{"formula": "NdRh3Si2", "sg": "#191", "xc": "r2SCAN", "plasma frequency [eV]": 5.05, "rms Fermi velocity [×10⁵ m/s]": 8.29, "resistivity times mean free path [×10⁻¹⁶ Ω m²]": 16.6, "lowest plasma frequency [eV]": 2.94, "highest plasma frequency [eV]": 7.70, "resistivity times mean free path along best axis [×10⁻¹⁶ Ω m²]": 7.75}
{"formula": "La4AsSeS2", "sg": "#10", "xc": "r²SCAN+rVV10", "plasma frequency [eV]": 3.85, "rms Fermi velocity [×10⁵ m/s]": 5.92, "resistivity times mean free path [×10⁻¹⁶ Ω m²]": 20.5, "lowest plasma frequency [eV]": 3.62, "highest plasma frequency [eV]": 3.97, "resistivity times mean free path along best axis [×10⁻¹⁶ Ω m²]": 19.5}
{"formula": "MnPd3In2", "sg": "#123", "xc": "r2SCAN", "plasma frequency [eV]": 5.86, "rms Fermi velocity [×10⁵ m/s]": 7.60, "resistivity times mean free path [×10⁻¹⁶ Ω m²]": 11.2, "lowest plasma frequency [eV]": 5.00, "highest plasma frequency [eV]": 6.25, "resistivity times mean free path along best axis [×10⁻¹⁶ Ω m²]": 9.90}
{"formula": "V4Pt5Zn", "sg": "#123", "xc": "r2SCAN", "plasma frequency [eV]": 3.97, "rms Fermi velocity [×10⁵ m/s]": 3.64, "resistivity times mean free path [×10⁻¹⁶ Ω m²]": 12.6, "lowest plasma frequency [eV]": 3.84, "highest plasma frequency [eV]": 4.03, "resistivity times mean free path along best axis [×10⁻¹⁶ Ω m²]": 11.6}
{"formula": "La5RuAg4", "sg": "#123", "xc": "r2SCAN", "plasma frequency [eV]": 3.50, "rms Fermi velocity [×10⁵ m/s]": 3.98, "resistivity times mean free path [×10⁻¹⁶ Ω m²]": 17.1, "lowest plasma frequency [eV]": 2.72, "highest plasma frequency [eV]": 3.83, "resistivity times mean free path along best axis [×10⁻¹⁶ Ω m²]": 14.3}
{"formula": "Nb2Cr3Ru", "sg": "#194", "xc": "r2SCAN", "plasma frequency [eV]": 1.90, "rms Fermi velocity [×10⁵ m/s]": 1.44, "resistivity times mean free path [×10⁻¹⁶ Ω m²]": 21.2, "lowest plasma frequency [eV]": 1.64, "highest plasma frequency [eV]": 2.34, "resistivity times mean free path along best axis [×10⁻¹⁶ Ω m²]": 15.0}
{"formula": "BaNi3", "sg": "#194", "xc": "r2SCAN", "plasma frequency [eV]": 4.19, "rms Fermi velocity [×10⁵ m/s]": 3.98, "resistivity times mean free path [×10⁻¹⁶ Ω m²]": 11.7, "lowest plasma frequency [eV]": 1.18, "highest plasma frequency [eV]": 5.06, "resistivity times mean free path along best axis [×10⁻¹⁶ Ω m²]": 7.98}
{"formula": "Ru2GaGe", "sg": "P4/mmm", "xc": "r2SCAN", "plasma frequency [eV]": 6.65, "rms Fermi velocity [×10⁵ m/s]": 6.76, "resistivity times mean free path [×10⁻¹⁶ Ω m²]": 9.27, "lowest plasma frequency [eV]": 6.65, "highest plasma frequency [eV]": 6.66, "resistivity times mean free path along best axis [×10⁻¹⁶ Ω m²]": 8.96}